DFT results

| compound | space group | theory | n type limit below conduction band [eV] |
|---|---|---|---|
| Ag2InGaS4 | I-4 | r²SCAN with HSE06 band edges | 0.19 |